formula	space group	case	functional	remark	result
interface between TiN(001) and BN(110) (zinc blende type)	-	-	r2SCAN+rVV10	this method failed its lab check	work of separation (WoS) 0.76 J/m2; work of adhesion Wad (at most 2γ_metal) 0.76 J/m2; wetting angle 125 degrees
KBiO2	C2/c	-	r²SCAN	-	second-order elastic constant C44 15.9 GPa; second-order elastic constant C55 37.0 GPa; second-order elastic constant C66 13.0 GPa; second-order elastic constant C15 5.8 GPa; second-order elastic constant C25 -1.9 GPa; second-order elastic constant C35 7.7 GPa
FrCmTe₄	P4/nbm	-	r2SCAN+rVV10	-	mean Fr Bader volume 45.8 Å^3; Bader basin volume averaged over Cm sites 21.5 Å^3; mean Te Bader volume 39.7 Å^3
Ta₄CuGe	I422	-	PBEsol + SOC	-	electrical resistivity at 300 K 42.0 μΩ-cm
Fe₇InN₂	Fm3̄m	Si_In, 1 in 4	PBEsol+DMFT	-	largest persistent d-electron local moment in the paramagnet 2.801 μ_B; largest instantaneous d-shell magnetic moment 2.941 μ_B
amorphous Ge₃₆S₆₄	-	-	r2SCAN+rVV10	a learned potential made the glass	high-frequency dielectric constant 5.10; static relative permittivity 7.81
NdCrAsO	P4/nmm	-	r²SCAN	-	wavelength of the reflectance dip 560 nm; R at the reflectance dip 23 %
CrCo₂Al	Fm3̄m	+2% biaxial strain in the (001) plane	r²SCAN	-	atomic volume 11.6 Å^3/atom